{"formula": "orthorhombic Pb₂HgSnS₄", "sg": "Pmm2", "xc": "BEEF-vdW", "conventional cell volume [Å³]": 208.0, "number of atoms in the cell": 8, "volume per atom [Å³]": 26.00}
{"formula": "orthorhombic VMo₂", "sg": "Cmcm", "xc": "vdW-DF2", "cell volume (Z = 4) [Å³]": 190.2}
{"formula": "monoclinic RbCuNiF₆", "sg": "C2/c", "xc": "PBE+U", "volume of the conventional unit cell (36 atoms) [Å³]": 541.8, "volume per atom [Å³]": 15.05}
{"formula": "orthorhombic C₆H₇O₂P", "sg": "Pna2₁", "xc": "r2SCAN+rVV10", "unit-cell volume [Å³]": 608.0, "number of formula units Z": 4}
{"formula": "rhombohedral NbW", "sg": "R3̄m", "xc": "PET-OMAD-S (machine-learned potential)", "unit-cell volume (hexagonal axes, 6 atoms) [Å³]": 101.8}
{"formula": "orthorhombic ordered Sn₀.₇₅Ge₀.₂₅O₂", "sg": "Cmmm", "xc": "rigid-ion Morse (force field)", "volume of the conventional unit cell (24 atoms) [Å³]": 270.7, "volume per atom [Å³]": 11.28}
{"formula": "trigonal TiZrSe₃Te", "sg": "P3m1", "xc": "DFT (LDA)", "unit-cell volume [Å³]": 134.4, "number of formula units Z": 1, "volume per atom [Å³]": 22.41}
{"formula": "HgZn3S2Se2", "sg": "Amm2", "xc": "MACE-MPA-0+D3(BJ) (machine-learned potential)", "cell volume V [Å³]": 362.9, "number of atoms in the cell": 16, "volume per atom [Å³]": 22.68}
{"formula": "tetragonal SrLiBi", "sg": "I4₁md", "xc": "DFT-HSE06", "unit cell volume (12 atoms) [Å³]": 364.5}
{"formula": "monoclinic LuCu₅S₄", "sg": "P2₁/m", "xc": "DFT-PBE", "unit cell volume [Å³]": 348.0, "number of formula units Z": 2}
{"formula": "orthorhombic MoRu₃", "sg": "Cmcm", "xc": "PET-OMAD-S (machine-learned potential)", "conventional cell volume [Å³]": 220.1, "number of formula units Z": 4, "volume per atom [Å³]": 13.76}
{"formula": "rhombohedral AlNi", "sg": "R3̄m", "xc": "SevenNet-0 (machine-learned potential)", "volume of the conventional unit cell (hexagonal axes) [Å³]": 75.03, "number of formula units Z": 3}